Calculated properties

Task: estimate the r2SCAN meta-GGA result for Mn12Nd [I-4m2, No. 119].
Answer: permittivity at 633 nm (ε1) 2.5 and permittivity at 633 nm (ε2) 18